{"compound": "scandium germanide Sc3Ge2", "space_group": "No. 127", "method": "r2SCAN meta-GGA", "K_0 [GPa]": 92}